DFT results

When Li5CrF8 [Cmmm] is calculated with r2SCAN+U, the magnetic moment on the chromium atom is 2.39 μB. When C$_{17}$H$_{14}$O$_{2}$ [Cc] is calculated with r2SCAN+rVV10, the distance to the convex hull is 186 meV atom⁻¹, the cohesive energy E$_{c}$ is 5.24 eV atom⁻¹ and the crystallographic density D$_{x}$ is 1.38 g/cm^3. When Pt$_{2}$Ag$_{3}$LiO$_{6}$ [C2/m] is calculated with r2SCAN meta-GGA, the average QTAIM charge of Li is 0.90 e, the average QTAIM charge of Ag is 0.53 e, the average QTAIM charge of Pt is 1.61 e and the average QTAIM charge of O is -0.95 e. When ZnPd$_{3}$Al$_{2}$ [P4/mmm] is calculated with DFT (PBEsol), the lowest zone-centre optic mode frequency (negative when imaginary) is 90.88 cm-1. When InLaSr [Pnma] is calculated with r2SCAN meta-GGA, the mean atomic volume is 35.0 Å3/atom. When Sn$_{2}$Cu$_{4}$Sr [I4/mcm] ((001) in-plane biaxial strain of +2.4%, no out-of-plane cell relaxation) is calculated with AM05, the density of electronic states g(E) within roughly 0.4 eV on either side of the Fermi level is 0.308 states/eV per atom. When Sn$_{4}$AgSr [P2$_{1}$/m] is calculated with r2SCAN meta-GGA, the 4d-projected local density of states at the Fermi level per eV per strontium atom is 0.29, the 4d-projected local density of states at the Fermi level per eV per silver atom is 0.062, the 5s-projected local density of states at the Fermi level per eV per tin atom is 0.083 and the 5p-projected local density of states at the Fermi level per eV per tin atom is 0.39. We ran r2SCAN meta-GGA on Zn2SnPbSb4 [I-4] (at 1.5 GPa) and found that its lowest zone-centre optic mode frequency (negative when imaginary) is 39.40 cm-1. When ScKTe$_{2}$ [R-3m] is calculated with DFT (PBEsol) (remark: doubtful), the average ε$_{∞}$ is 8.549 and the polarization-averaged long-wavelength refractive index is 2.924. When SnC$_{2}$NH$_{8}$I$_{2}$Br [P1] is calculated with optB86b-vdW, the crystallographic density D$_{x}$ is 3.37 g/cm^3 and the energy relative to the most stable decomposition products is 42 meV atom⁻¹. We ran r2SCAN meta-GGA on RuCoYP$_{2}$ [I-4m2] and found that its interband part of Im ε(ω) at a photon energy of 0.5 eV is 33, its interband part of Im ε(ω) at a photon energy of 0.75 eV is 33, its interband part of Im ε(ω) at a photon energy of 1 eV is 34, its interband part of Im ε(ω) at a photon energy of 1.25 eV is 25, its interband part of Im ε(ω) at a photon energy of 1.5 eV is 21 and its interband part of Im ε(ω) at a photon energy of 2 eV is 16. When CClN [Pmmn] (under 6 GPa pressure) is calculated with HSE06+D3, the lowest zone-centre optic mode frequency (negative when imaginary) is 101.4 cm-1.